Computed values

Calculations on Sn2TeS (P4/mmm) with rev-vdW-DF2 yield a volume of the conventional unit cell (4 atoms) of 120.1 Å³ and a volume per atom of 30.02 Å³. Calculations on NiCu2Al3 (P4/mmm) with DFT (PBEsol) yield a unit-cell volume (6 atoms) of 74.56 Å³. With r²SCAN+rVV10, we obtain for AlHf$_2$Si$_2$ (No. 127) a unit cell volume of 165.1 Å³ and a number of formula units Z of 2. With r2SCAN meta-GGA, we obtain for gold (No. 229) a unit-cell volume (2 atoms) of 35.26 Å³. With r²SCANh, we obtain for sodium hexatitanate (No. 12) a unit cell volume of 507.8 Å³ and a number of formula units Z of 2. With r²SCAN+U+rVV10, we obtain for Cs$_2$F$_6$KMn (No. 139) a conventional cell volume (20 atoms) of 360.4 Å³. Calculations on BrHINa (No. 8) with r²SCAN+rVV10 yield a unit-cell volume of 221.5 Å³ and a number of formula units Z of 2. With r2SCAN meta-GGA, we obtain for In$_3$Rh$_2$Y$_3$ (No. 189) a unit cell volume of 182.2 Å³ and a number of atoms in the cell of 8. With PET-MAD-S 1.6 (machine-learned potential), we obtain for Rb2GeF2Cl4 (C2/m) a unit cell volume of 456.9 Å³ and a number of formula units Z of 2. With r²SCAN+rVV10, we obtain for H$_2$HfTe (No. 160) a unit cell volume (hexagonal axes, Z = 3) of 163.9 Å³. Calculations on C$_3$Ge$_2$Si$_5$ (No. 156) with PET-MAD-S 1.6 (machine-learned potential) yield a unit cell volume (Z = 1) of 135.2 Å³ and a volume per atom of 13.52 Å³. Calculations on PdZn$_5$ (No. 189) with HSE06 hybrid DFT yield a unit-cell volume (Z = 1) of 86.56 Å³ and a volume per atom of 14.43 Å³. Calculations on Co4Al4SiGe3 (I4mm) with DFT (PBEsol) yield a unit cell volume of 327.7 Å³, a number of formula units Z of 2 and a volume per atom of 13.66 Å³. With r2SCAN meta-GGA, we obtain for strontium copper oxychloride (No. 139) a unit cell volume (Z = 2) of 247.9 Å³. With r2SCAN meta-GGA, we obtain for Sn3Si2 (Imma) a unit-cell volume of 571.5 Å³ and a number of formula units Z of 4. With r²SCAN+U, we obtain for Cl$_7$Fe$_2$Fr (No. 13) a unit-cell volume (Z = 2) of 559.0 Å³ and a volume per atom of 27.95 Å³.